Calculated properties

formula & symmetry & system & theory & remark & result \\
\hline
Pt$_{2}$BaGe & Pnma, No. 62 & - & r2SCAN meta-GGA & - & 400–700 nm absorption cross section per volume of a sphere in water in the small-particle limit 18 μm²/μm³; 700–1350 nm absorption cross section per volume of a sphere in water in the small-particle limit 4.6 μm²/μm³ \\
CuNiBaP$_{2}$ & I-4m2, No. 119 & - & r2SCAN meta-GGA & - & electric field gradient V$_{zz}$ at Ba -4.04 ×10²¹ V/m²; asymmetry parameter of the electric field gradient at Ba 0.00; magnitude of e²qQ/h at the Ba site 23.1 MHz; highest nuclear quadrupole resonance frequency of barium 11.5 MHz; electric field gradient V$_{zz}$ at Ni 1.19 ×10²¹ V/m²; asymmetry parameter of the electric field gradient at Ni 0.00 \\
AlInAu$_{2}$Te$_{4}$ & I-4, No. 82 & fixed Ag$_{2}$InAlTe$_{4}$ cell & r2SCAN meta-GGA & doubtful: the gap is so narrow that the bands may be crossed or inverted & calculated direct band gap 0.059 eV \\
Cu$_{2}$Pb$_{3}$SSe$_{4}$ & R3m, No. 160 & - & PET-OMat-S (machine-learned potential) & - & formation enthalpy -0.3 eV per atom \\
GeOSe & C2, No. 5 & - & r2SCAN+SOC & - & magnitude of the valence-band spin splitting 0.00 meV; valence-band spin-splitting strength α$_{v}$ 0.11 eV Å; spin-splitting energy ΔE (CB) 27 meV \\
Cu2SiS3 & Cmc21 & interstitial S & r2SCAN with HSE06 band edges & further charges may be stable & zero-phonon line for hole capture in charge state -2 1.41 eV; relaxation energy for hole capture in charge state -2 0.18 eV; average phonon energy for hole capture in charge state -2 33 meV; Huang–Rhys factor S (lower bound, hole capture, q = -2) 5.5; classical hole capture barrier (q = -2) 2.04 eV; peak photon energy emitted if hole capture by the -2 charge state is radiative 1.22 eV \\
Zr3NO & R-3 & +1.12% shear strain between [1-100] and [0001] & DFT-LDA & - & density of states within about 0.2 eV of the Fermi energy 0.498 states/eV per atom \\
AlCu$_{6}$Ba$_{12}$ & Im-3, No. 204 & - & r2SCAN meta-GGA & - & magnetization M 0.1 Bohr magnetons per atom \\